Calculated properties

Calculations on MnCaO₂Cl [C2/m] with r2SCAN with the gap of HSE06, with independent particles yield a film's extinction coefficient k at 193 nm of 0.49 and a film's refractive index n at 193 nm of 2.05.